- Ag₆SrAs₂ [P4/mmm, #123]: r2SCAN meta-GGA hull distance 33 meV/atom, E_coh 3.03 eV/atom, DOS at EF 0.30 per eV per atom, bare linear specific-heat coefficient γb 6.30 mJ/(mol K²), mass density 8.15 g/cm3
- IrNi₅Se₁₂ [C2/m, #12]: r2SCAN+rVV10 hull distance 18 meV/atom, E_coh 3.93 eV/atom, DOS at EF 0.21 per eV per atom, bare linear specific-heat coefficient γb 9.2 mJ/(mol K²), mass density 6.92 g/cm3, formation energy with SOC -0.340 eV/atom
- Ta6MnFe5 [Immm]: r2SCAN meta-GGA hull distance 48 meV/atom, E_coh 6.24 eV/atom, DOS at EF 0.67 per eV per atom, bare linear specific-heat coefficient γb 19.0 mJ/(mol K²), mass density 13.74 g/cm3, formation energy with SOC -0.063 eV/atom
- AlMn₄Hf [F4̄3m, #216]: r2SCAN meta-GGA hull distance 76 meV/atom, E_coh 3.95 eV/atom, DOS at EF 0.60 per eV per atom, bare linear specific-heat coefficient γb 8.46 mJ/(mol K²), mass density 8.20 g/cm3, formation energy with SOC -0.140 eV/atom
- Ti4CrCo10Ge5 [R-3m]: r2SCAN meta-GGA hull distance 0.0 meV/atom, E_coh 4.87 eV/atom, DOS at EF 0.25 per eV per atom, bare linear specific-heat coefficient γb 11.8 mJ/(mol K²), mass density 8.22 g/cm3
- Pd₂SrGe₂ [I4/mmm, #139]: r2SCAN meta-GGA hull distance 0.0 meV/atom, E_coh 4.28 eV/atom, DOS at EF 0.53 per eV per atom, bare linear specific-heat coefficient γb 6.30 mJ/(mol K²), mass density 7.44 g/cm3
- UCr4C4 [I4/m]: r2SCAN meta-GGA hull distance 0.0 meV/atom, E_coh 5.68 eV/atom, DOS at EF 0.37 per eV per atom, bare linear specific-heat coefficient γb 7.92 mJ/(mol K²), mass density 8.39 g/cm3, formation energy with SOC -0.149 eV/atom
- Cu₄Sr₃RbCl₁₂ [R32, #155]: r2SCAN+U+rVV10 hull distance 129 meV/atom, DOS at EF 0.66 per eV per atom, bare linear specific-heat coefficient γb 31.4 mJ/(mol K²), mass density 2.76 g/cm3